Calculated properties

With r²SCAN, we obtain for Ca3AgIn2 (Cmmm, #65) a bulk modulus B_0 of 39 GPa.
With r²SCAN, we obtain for CoRh2Ir (I4/mmm, #139) a bulk modulus B_0 of 271 GPa.